Computed values

compound & symmetry & case & method & remark & result \\
\hline
C10H12FeN6O2PdS4 & P-1, triclinic & - & r2SCAN+rVV10 & - & elastic stiffness C11 19.4 GPa; elastic stiffness C12 11.9 GPa; elastic stiffness C13 10.0 GPa; elastic stiffness C22 28.1 GPa; elastic stiffness C23 20.4 GPa; elastic stiffness C33 31.4 GPa \\
Ag1 Br2 Cl1 & Cm, monoclinic & - & DFT (r2SCAN) & - & mass per unit volume 4.52 g cm⁻³; atomisation energy per atom 2.01 eV per atom \\
beta-Ga2O3 & - & N_O-Si_Ga pair & PBE0 & N_O–Si_Ga(+5) is lower with its parts further apart; N_O–Si_Ga(+5) has rearranged away from the named sites; the host may rearrange around N_O–Si_Ga(+5); N_O–Si_Ga(+5) may not be converged & pair binding energy (N_O^{4+} + Si_Ga^{+} -> (N_O-Si_Ga)^{5+}, energy cost of separating the pair) -1.63 eV \\
NbFeB & P-62m & (11-21) surface, ending in FeB over Nb & DFT (r2SCAN) & - & WF 4.40 eV \\
Ga5 Mg1 Pd6 & Cmmm, orthorhombic & - & DFT (r2SCAN) & - & absorption cross section per unit volume of a small sphere in water from 400 to 700 nm 32 μm²/μm³; absorption cross section per unit volume of a small sphere in water from 700 to 1350 nm 2.7 μm²/μm³ \\
As2 Bi2 Pd1 Pt7 & I4/mmm, tetragonal & - & DFT (r2SCAN) & - & absorption cross section per unit volume of a small sphere in water from 400 to 700 nm 15 μm²/μm³; absorption cross section per unit volume of a small sphere in water from 700 to 1350 nm 3.5 μm²/μm³ \\
Mg3 Pd1 Ru2 Sn3 & P-62m, hexagonal & - & hybrid DFT (HSE06) & - & calculated E_g 0.00 eV \\
L10 AgAu & P4/mmm & - & DFT (r2SCAN) & - & shear modulus G 27 GPa; modulus of elasticity 75 GPa \\
As1 Cd1 Ge1 P1 Sn1 & P1, triclinic & - & HSE06 + SOC & - & electrical conductivity per relaxation time σ/τ of the undoped material at room temperature 0.58 ×10¹⁸ per Ω m s; electrical conductivity per relaxation time σ/τ of the undoped material at 600 K 2.4 ×10¹⁸ per Ω m s; electrical conductivity per relaxation time σ/τ of the undoped material at 900 K 5.3 ×10¹⁸ per Ω m s \\
Au1 Mg2 Pt1 & P4/mmm, tetragonal & - & DFT (r2SCAN) & - & elastic stiffness C11 194 GPa; elastic stiffness C12 44.8 GPa; elastic stiffness C13 91.8 GPa; elastic stiffness C33 163 GPa; elastic stiffness C44 65.5 GPa; elastic stiffness C66 6.3 GPa \\
Ca8Au2In & C2/m & - & DFT (r2SCAN) & - & ε″ (interband, 0.5 eV) 73; ε″ (interband, 0.75 eV) 54; ε″ (interband, 1 eV) 36; ε″ (interband, 1.25 eV) 26; ε″ (interband, 1.5 eV) 17; ε″ (interband, 2 eV) 9.5 \\
La4 Si7 & C2221, orthorhombic & - & DFT (r2SCAN) & - & La 5d electron count per atom (filled states) 2.2; occupied La 5d band center relative to the Fermi level -2.54 eV; La 4f electron count per atom (filled states) 0.2; occupied La 4f band center relative to the Fermi level -1.79 eV; Si 3p electron count per atom (filled states) 2.8; occupied Si 3p band center relative to the Fermi level -3.33 eV \\